Computed values

Compound & Space group & Functional & Unit cell volume [Å³] & Number of formula units Z \\
\hline
SiGe & I$\bar{4}$m2 & GGA-PBE & 69.20 & 2 \\